Ca(SCN)2 (C2/c), self-trapped hole by r2SCAN meta-GGA -> trapping energy 0.23 eV, level above valence band 0.95 eV, distortion energy 0.72 eV
Zr(PO4)F (C2/c), self-trapped hole by r2SCAN meta-GGA -> trapping energy 0.98 eV, level above valence band 2.55 eV, distortion energy 1.57 eV, hopping barrier 0.19 eV